Calculated properties

Calculations on alpha-Na₃Hg with PBE yield a unit cell volume (Z = 2) of 250.9 Å³. With PBE, we obtain for Ge₃Si₃N₈ [No. 166] a unit cell volume (hexagonal axes) of 391.6 Å³ and a number of formula units Z of 3. Calculations on Ag₂Se₃Mo₃O₁₆ [No. 5] with r²SCAN yield a unit cell volume (48 atoms) of 677.3 Å³ and a volume per atom of 14.11 Å³. Calculations on CrPdAu₂ [No. 123] with SevenNet-l3i5 (machine-learned potential) (remark: doubtful: it relaxed to a cell whose proportions differ from the given one's by over 8%) yield a unit cell volume of 67.48 Å³ and a number of atoms in the cell of 4. With HSE06, we obtain for Zn₂PCl [No. 164] a unit cell volume (Z = 2) of 186.9 Å³. Calculations on RbBaNbO₄ [No. 164] with PBE yield a unit cell volume (Z = 2) of 285.3 Å³. With PBEsol, we obtain for K₂WAgI₆ [No. 225] a unit cell volume of 1449 Å³ and a number of formula units Z of 4. Calculations on TaTiCo₃Al₃ [No. 25] with PBEsol yield a unit cell volume of 107.0 Å³, a number of formula units Z of 1 and a volume per atom of 13.38 Å³. With r²SCAN, we obtain for MgB₂O₄ [No. 111] a unit cell volume (7 atoms) of 57.96 Å³. With r²SCAN, we obtain for Tl₂HfS₃ [No. 11] a unit cell volume of 311.4 Å³, a number of formula units Z of 2 and a volume per atom of 25.95 Å³. With r2SCAN+rVV10, we obtain for MnRhBi₂ [No. 164] a unit cell volume of 89.24 Å³ and a number of formula units Z of 1. Calculations on HgFe₂Se₄ [No. 227] with r2SCAN+rVV10 yield a unit cell volume of 1278 Å³ and a number of atoms in the cell of 56.